Computed values

MgAg2GeS4 (P-42m) was studied in MGGAC, where its electron effective mass equals 0.33 m_e. Within r²SCAN+rVV10, a neutral Te-site vacancy in ScSbTe3 (Pnma, #62) (μ_Te at the Te-rich limit) is found to have a formation energy of 1.73 eV. Al3NaCs2F12 (R-3m, #166) was studied in r2SCAN, where its bulk over shear modulus equals 2.02, its longitudinal sound speed equals 4.88 km/s, its transverse sound speed equals 2.67 km/s, its mean sound speed equals 2.97 km/s, its Debye temperature equals 364 K and its minimum lattice thermal conductivity equals 0.96 W/(m K). Nb replacing Zr in TiZrBa2O6 (Fm-3m, #225) was studied in HSE06, where its transition level above valence band (+1/0) equals 3.75 eV and its transition level below conduction band (+1/0) equals 0.11 eV. AgPdSr2 (P21/m, #11) was studied in PBEsol, where its theoretical band gap equals 0.00 eV. In2NaK3Br6 (C2/m, #12) was studied in r²SCAN+rVV10, where its energy above hull equals 42 meV/atom, its cohesive energy equals 3.00 eV/atom and its density equals 3.49 g/cm³. Within r2SCAN, Au5CuMn (P4/mmm, #123) is found to have a field gradient Vzz (Mn) of 0.29 ×10²¹ V/m², a field gradient's asymmetry (Mn) of 0.30, a quadrupole coupling size (Mn) of 2.29 MHz, a highest NQR line (Mn) of 0.674 MHz, a field gradient Vzz (Cu) of -0.88 ×10²¹ V/m² and a field gradient's asymmetry (Cu) of 0.07. Within HSE06, Os2Lu5O12 (C2/m, #12) is found to have a sizes of the largest moments within atomic spheres (Os) of 0.75 μB and a sizes of the largest moments within atomic spheres (O) of 0.12 μB.